Computed values

We ran r2SCAN+rVV10 on PbSn (space group F-43m, no. 216) and found that its mass per unit volume is 7.14 g cm⁻³, its decomposition energy (negative if stable) is 161 meV atom⁻¹, its cohesive energy of the solid is 3.12 eV atom⁻¹ and its total density of states (TDOS) at EF is 0.14 per eV per atom.
We ran r2SCAN+rVV10 on CdC2H3PO3·H2O (space group Pmn21, no. 31) and found that its mean Bader atomic volume of cadmium is 14.4 Å^3, its mean Bader atomic volume of hydrogen is 4.5 Å^3, its mean Bader atomic volume of carbon is 13.7 Å^3, its mean Bader atomic volume of phosphorus is 3.5 Å^3 and its mean Bader atomic volume of oxygen is 15.5 Å^3.
When SrMgSi (space group Pnma, no. 62) is calculated with HSE, the clamped-ion dielectric permittivity ε(∞) is 15.2, the real part of the refractive index is 3.89, the birefringence is 0.277, the reflectance in the transparent region below the gap is 0.350 and the electronic contribution to the polarizability is 15.0 Å³ per formula unit.
When Mg3MnTe4 (space group P-4m2, no. 115) is calculated with r2SCAN+rVV10, the mean on-site interatomic force constant (IFC) for Mg is 81 N/m, the mean on-site interatomic force constant (IFC) for Mn is 88 N/m and the mean on-site interatomic force constant (IFC) for Te is 96 N/m.
When Rb2Na(CO3)2 (space group R-3m, no. 166) is calculated with r²SCAN, the principal component of the electric field gradient at the rubidium site is 5.37 ×10²¹ V/m², the rubidium electric field gradient (EFG) asymmetry parameter is 0.00, the Rb NQCC (absolute value) is 17.3 MHz, the frequency of the uppermost Rb NQR line is 8.66 MHz, the principal component of the electric field gradient at the sodium site is 0.60 ×10²¹ V/m² and the sodium electric field gradient (EFG) asymmetry parameter is 0.00.
We ran r2SCAN+rVV10 on C8H16Au2N8Ni (space group C2/m, no. 12) and found that its effective density of states in the valence band at room temperature is 5.9e+20 cm⁻³, its VB1–VB2 splitting in the spin channel of the VBM is 0.42 eV and its splitting between the highest spin-up and highest spin-down valence states is 0.72 eV.
When HfTaB2 (space group Amm2, no. 38) is calculated with r²SCAN, the atomic volume is 12.0 Å^3/atom.
We ran r²SCAN on La4Rh7Bi6 (space group Im-3m) and found that its compression modulus is 104 GPa.
We ran r²SCAN on Hf7NbIn4 (space group Cm, no. 8) and found that its Debye temperature (elastic) is 251.0 K.
When Y3CuAu3 (space group Imm2) is calculated with r²SCAN, the principal component of the electric field gradient at the copper site is 7.41 ×10²¹ V/m², the copper electric field gradient (EFG) asymmetry parameter is 0.10, the Cu NQCC (absolute value) is 39.4 MHz and the frequency of the uppermost Cu NQR line is 19.7 MHz.
When CoFeAm2O6 (space group P21/c, no. 14) is calculated with r2SCAN+U (remark: Two compounds that might be among its lowest competing phases, Co5Am6O15 (structure by analogy, space group R32, with 26 atoms in its primitive cell) and Co3Am4O10 (structure by analogy, space group P2_1/c, with 68 atoms in its primitive cell), went uncalculated, so the energy above the hull may be too low), the hull distance is 82 meV atom⁻¹.
When CeZnGa (space group P63/mmc) is calculated with r²SCAN, the plasma energy is 1.27 eV, the √⟨v_F²⟩ is 2.12 ×10⁵ m/s, the interconnect figure of merit ρλ is 81.5 ×10⁻¹⁶ Ω m², the ωp,min is 0.81 eV, the maximum plasma frequency is 1.44 eV and the ρλ product along the best axis is 69.4 ×10⁻¹⁶ Ω m².
We ran evGW@r2SCAN on Rb4LiH5 (space group R-3m, no. 166) and found that its computed band gap Eg is 6.00 eV.
When TiAgAl5 (space group P4/mmm) is calculated with GGA-PBEsol, the formation enthalpy is -0.14 eV atom⁻¹.
When Ca2MgBiSb (space group Cmc21) is calculated with r2SCAN+rVV10, the compression modulus is 36 GPa.
When NaLaScNbO6 (space group C2/m, no. 12) is calculated with r²SCAN, the hull distance is 0.0 meV atom⁻¹, the cohesive energy of the solid is 6.56 eV atom⁻¹ and the mass per unit volume is 5.15 g cm⁻³.
When Ti5Co6Ni (space group Immm, no. 71) is calculated with r²SCAN, the N(EF) is 0.54 per eV per atom.
We ran r²SCAN on La3Pt4Sn4 (space group Immm) and found that its computed band gap Eg is 0.00 eV.
When Sc3Y2Al2N7 (space group R-3m) is calculated with HSE, the computed smallest direct gap is 2.137 eV.
When CaZrV2O7 (space group C2) is calculated with r2SCAN+U shifted to the HSE06 gap, the computed blueshift of the absorption onset from the bandgap is 0.20 eV, the lowest photon energy with direct absorption coefficient α_dir ≥ 10 μm⁻¹ is 2.58 eV, the linear absorption coefficient (direct transitions, 589 nm) is 0.00 per μm and the limiting efficiency of a 0.5-micrometre-thick solar cell based on the direct absorption spectrum is 10.4 %.
When Zn4PtO5 (space group P42/mmc, no. 131) is calculated with r²SCAN, the formation enthalpy is -1.37 eV atom⁻¹.
When GaAlTeSSe (space group P1, no. 1) is calculated with HSE, the mh* (harmonic average over directions) is 0.794 mₑ and the GaAlS2Se–GaAlTe2Se mixing energy (Cm endmembers as reference) is 11.84 meV atom⁻¹.
We ran r²SCAN on AgCuRhO4 (space group Imma) and found that its magnetic polarization J is 0.14 T and its electron spin polarisation at εF is -72 %.
We ran Meep, on r2SCAN on LiAg6Cd (space group C2/m, no. 12) and found that its dense L/S contrast of the mask is 95.4 % and its best focus (BF) difference between two pitches on the photomask is 15.4 nm.
We ran r²SCAN on V3Rh (space group Pm-3n, no. 223) (at 600 K) (remark: metallic, and in good metals electrons carry most of the heat; by r2SCAN, their part is 32 W/(m K) at 300 K; the lattice part leaves out scattering by electrons, so may be too high) and found that its κph is 27 W/m·K, its lattice thermal conductivity without isotope scattering is 27 W/m·K, its lattice thermal conductivity of a polycrystal with 100 nm grains is 19 W/m·K, its lattice thermal diffusivity αL is 9.1 mm²/s, its heat capacity at constant volume (Cv) is 3.02 MJ/(m³ K) and its mode-heat-capacity-weighted average anharmonic linewidth as a percentage of frequency is 0.33.
We ran GGA-PBEsol on Hf4GeC2S (space group P-6m2, no. 187) and found that its computed band gap Eg is 0.00 eV.
We ran r2SCAN+rVV10 on Li2BaPtCl8 (space group P-1, no. 2) and found that its mean Bader atomic volume of lithium is 3.8 Å^3, its mean Bader atomic volume of barium is 28.4 Å^3, its mean Bader atomic volume of platinum is 14.2 Å^3 and its mean Bader atomic volume of chlorine is 29.5 Å^3.
We ran r²SCAN on Ba8PtP2 (space group C2/m) and found that its density of states at the Fermi level with spin-orbit coupling is 0.50 per eV per atom.
We ran r2SCAN+U+rVV10 on MnZrBr6 (space group P-31c, no. 163) and found that its hull distance is 0.0 meV atom⁻¹ and its mass per unit volume is 4.33 g cm⁻³.
We ran r²SCAN on Ba2Ag3GaGe4 (space group P-4m2, no. 115) and found that its CIELAB lightness L* is 75, its CIELAB red-green coordinate a* is -2, its b* is 1 and its CIELAB chroma C* is 2.
We ran r²SCAN on NdZnPO (space group R-3m) and found that its VB1–VB2 splitting is 0.00 eV.
In the lab, KO2 (I4/mmm) shows a formation enthalpy of -284.51 kJ/mol (single crystal, 298.15 K, solution calorimetry). We ran r2SCANh on tetragonal KO2 (space group I4/mmm, no. 139) and found that its formation enthalpy is -0.93 eV atom⁻¹.